Q: What does HSE06 hybrid DFT give for an In substitutional on Sr in amorphous O<sub>60</sub>Sr<sub>20</sub>Ti<sub>20</sub> (remark: this method missed its lab check; a learned potential made the glass)?
A: The standard deviation of the vertical 0 → +1 trap level above the valence band edge, taken over sites is 0.35 eV, the standard deviation of the vertical 0 → -1 trap level above the valence band edge, taken over sites is 0.30 eV and the standard deviation of the vertical -1 → 0 trap level above the valence band edge, taken over sites is 0.42 eV.